First-principles data

formula & symmetry & functional & remark & result \\
\hline
cubic GaMo4Te4Se4 & F-43m, no. 216 & MS1 & - & unit cell volume 1221 Å³; number of atoms in the cell 52 \\
orthorhombic Ga2CuCo2Ti & Amm2, no. 38 & PBEsol & - & unit cell volume (Z = 2) 147.5 Å³; volume per atom 12.29 Å³ \\
Ca9Sn3O2 & P4/mmm & r²SCAN+rVV10 & - & unit cell volume (14 atoms) 343.7 Å³; volume per atom 24.55 Å³ \\
monoclinic Y4MgSe7 & Cm, no. 8 & r2SCAN & - & unit cell volume 605.3 Å³; number of formula units Z 2 \\
monoclinic LuYF6 & P2/m, no. 10 & SevenNet-l3i5 (machine-learned potential) & - & unit cell volume 115.8 Å³; number of atoms in the cell 8 \\
orthorhombic Nb4Ta2AsP5 & Imm2, no. 44 & PBEsol & - & unit cell volume (24 atoms) 378.9 Å³ \\
LaBiIrO6 & Pc & r2SCAN & - & unit cell volume (18 atoms) 257.2 Å³; volume per atom 14.29 Å³ \\
orthorhombic AgMg2 & Pnma, no. 62 & PBE & - & unit cell volume 239.4 Å³; number of atoms in the cell 12 \\
triclinic BeLi2SiTe4 & P1, no. 1 & PBEsol & - & unit cell volume 451.9 Å³; number of formula units Z 2 \\
tetragonal SnSc2ZnN4 & I-4, no. 82 & PBEsol & - & unit cell volume (16 atoms) 220.7 Å³ \\
monoclinic KCrO5S & C2/c, no. 15 & r²SCAN+U & - & unit cell volume 425.6 Å³; number of formula units Z 4 \\
orthorhombic TeSO4 & Ima2, no. 46 & MACE-MPA-0 (machine-learned potential) & - & unit cell volume (24 atoms) 383.6 Å³ \\
trigonal TaSi2CGe2 & P3m1, no. 156 & SevenNet-0 (machine-learned potential) & - & unit cell volume (Z = 1) 93.20 Å³ \\
tetragonal ordered Ba0.5Sr0.5TiO3 & P4/mmm, no. 123 & rigid-ion Morse (force field) & - & unit cell volume (10 atoms) 124.5 Å³ \\
orthorhombic ordered Mg0.4Hg0.6S0.8Se0.2 & Imm2, no. 44 & r2SCAN & - & unit cell volume 506.3 Å³; number of atoms in the cell 20 \\
orthorhombic Al24OsRe23Si24 & Amm2, no. 38 & r2SCAN & - & unit cell volume (Z = 2) 1938 Å³ \\
cubic InAl3 & Pm-3m, no. 221 & MACE-MPA-0 (machine-learned potential) & - & unit cell volume 75.36 Å³; number of formula units Z 1 \\
cubic antiperovskite Mg3AsN & - & r2SCAN & - & unit cell volume (Z = 1) 74.30 Å³ \\
monoclinic NbAl2KO6 & C2/m, no. 12 & PBEsol & - & unit cell volume 467.3 Å³; number of formula units Z 4; volume per atom 11.68 Å³ \\
trigonal ZnCdAgTe3 & P-3m1, no. 164 & r²SCAN+rVV10 & - & unit cell volume 359.0 Å³; number of atoms in the cell 12 \\
orthorhombic Al4TaTi & Amm2, no. 38 & PET-OMAD-S (machine-learned potential) & - & unit cell volume (12 atoms) 190.8 Å³ \\
rhombohedral FeGaLa2O6 & R-3, no. 148 & PBE0 & not the ground state & unit cell volume (hexagonal axes, 30 atoms) 357.9 Å³; volume per atom 11.93 Å³ \\
VSn3S4Se4 & P-3m1 & PBE+D3(BJ) & - & unit cell volume (Z = 1) 268.9 Å³; volume per atom 22.41 Å³ \\
rhombohedral YKO2 & R-3m, no. 166 & LAK & - & unit cell volume (hexagonal axes, Z = 3) 195.5 Å³ \\